{"formula": "BaCO3", "sg": "R3m", "case": "+4.5% strain applied along the [0001] axis", "xc": "PBE", "conduction-band effective mass [m_e]": 0.79}
{"formula": "ordered GeS0.5Te0.5", "sg": "R3m", "case": "ε_biax = +1.5% in the (0001) plane, all other strains zero", "xc": "rev-vdW-DF2", "conduction-band effective mass [m_e]": 0.33}
{"formula": "calcite-type GaBO3", "xc": "PBE", "conduction-band effective mass [m_e]": 0.53}
{"formula": "AgInGe2O6", "sg": "R-3", "xc": "PBE+D3(BJ)", "conduction-band effective mass [m_e]": 0.31}